Formula, Symmetry, Theory, Result
SrTiO3, Imma, r2SCAN+D3(BJ), unit cell volume 236.1 Å³; number of atoms in the cell 20; volume per atom 11.81 Å³
InGa2AlO6, Cm, DFT-r2SCAN, unit-cell volume 220.7 Å³; number of formula units Z 2; volume per atom 11.04 Å³
Ca₆IrAg₅, Cmmm, MACE-MPA-0 (machine-learned potential), volume of the unit cell (24 atoms) 588.5 Å³
LuNi, Pnma, DFT-PBEsol, volume of the unit cell 144.1 Å³; number of formula units Z 4
weberite-type Na₂Te₂O₇, -, DFT-r2SCAN, volume of the conventional unit cell (Z = 4) 543.8 Å³
Al₄SnC₂Se, P6̄m2, PET-OMat-S (machine-learned potential), unit-cell volume (8 atoms) 114.1 Å³
Mg₂SnO₄ (magnesium orthostannate), Cmmm, r2SCAN+rVV10, conventional cell volume 160.3 Å³; number of atoms in the cell 14
Rb2ICl, R-3m, r2SCAN+rVV10, unit-cell volume (hexagonal axes) 496.1 Å³; number of atoms in the cell 12
Hg₅Cl₄, C2/m, r2SCAN+rVV10, unit-cell volume (Z = 4) 957.2 Å³
RbLi₂PBr₆, R3̄, SCAN+rVV10, unit cell volume (hexagonal axes) 917.7 Å³; number of formula units Z 3
HgAg₂SiS₄, I4̄2m, vdW-DF-C09, unit-cell volume 354.8 Å³; number of formula units Z 2
W₃N₈, Cmmm, rev-vdW-DF2, unit cell volume (22 atoms) 265.3 Å³
Rb2CeCl8, C2/m, r2SCAN+rVV10, unit cell volume (Z = 2) 711.3 Å³
Mg₁₄HfSn, Amm2, DFT-r2SCAN, unit cell volume (Z = 2) 711.7 Å³; volume per atom 22.24 Å³
CsErZnTe₃, Cmcm, r2SCAN+D3, unit cell volume (24 atoms) 845.0 Å³
C₄F₄S₃, P1̄, PBEsol+D3(BJ), volume of the unit cell 318.9 Å³; number of formula units Z 2